DFT results

r²SCAN+rVV10 shifted to the HSE06 gap gives Rb4ScPu3Se8 (R-3m) an ordinary index no at 589 nm (E ⊥ c) of 2.80 and a nc(589 nm) of 2.26.

r²SCAN shifted to the HSE06 gap gives SrZnO2 (I-42d) an ordinary index no at 589 nm (E ⊥ c) of 1.95 and a nc(589 nm) of 1.88.